We ran BLYP on LuCoH6 in #166 and found that its theoretical E_gap is 1.33 eV.